r2SCAN predicts that Ti3Ni2Pt (space group P2/m) has an elastic constant C44 of 64.5 GPa, an elastic constant C55 of 57.9 GPa, an elastic constant C66 of 33.4 GPa, an elastic constant C15 of -12.4 GPa, an elastic constant C25 of 23.0 GPa and an elastic constant C35 of -4.6 GPa.
r2SCAN gives Y2Pd4Ga3Sn (space group P-4m2) an elastic constant C11 of 131 GPa, an elastic constant C12 of 94.0 GPa, an elastic constant C13 of 108 GPa, an elastic constant C33 of 160 GPa, an elastic constant C44 of 43.3 GPa and an elastic constant C66 of 35.8 GPa.
r2SCAN predicts that AlZnLa (space group No. 44) has an elastic constant C11 of 123 GPa, an elastic constant C12 of 31.1 GPa, an elastic constant C13 of 27.7 GPa, an elastic constant C22 of 114 GPa, an elastic constant C23 of 43.0 GPa and an elastic constant C33 of 77.6 GPa.
r2SCAN predicts that Cu₄CaSr (space group No. 71) has an elastic constant C44 of 28.4 GPa, an elastic constant C55 of 28.2 GPa and an elastic constant C66 of 24.5 GPa.